Computed values

Compound; Space group; Method; Latent heat of melting from ab initio MD [kJ/mol]; Relative volume change upon fusion [%]; Volume of the solid at the calculated melting point from ab initio molecular dynamics [Å³/atom]; ρ_liq at the calculated Tm (AIMD) [g/cm3]; AIMD mean atomic diffusivity in the liquid at the calculated Tm [10⁻⁵ cm²/s]; Electronic density of states at the Fermi energy, N(EF), in the molten state at the predicted melting temperature (ab initio MD) [per eV and atom]
Rh2Sb; Pnma; ab initio molecular dynamics (r2SCAN, at a learned potential's melting point); 56.1; 6.5; 17.06; 9.98; 1.1; 0.87
Sn3La4; I-43d; ab initio molecular dynamics (r2SCAN+rVV10, at a learned potential's melting point); 182.0; 1.2; 35.95; 5.94; 2.1; 0.90
Al; Fm-3m; ab initio molecular dynamics (r2SCAN, at a learned potential's melting point); 15.8; 10.7; 17.18; 2.36; 4.0; 0.42
La8GeSb5; I-4; ab initio molecular dynamics (r2SCAN+rVV10, at a learned potential's melting point); 426; 6.7; 34.70; 5.74; 2.5; 0.87